[r²SCAN] Zn2SeTe [Cm], Bi substituting for Te (site 2 of 3), 1 in 9: lattice constant a = 15.58 Å, lattice parameter b = 4.100 Å, cell parameter along the c axis = 10.00 Å, average bond length at the dopant site (4 nearest neighbors) = 2.659 Å, volume change per atom = 0.249 %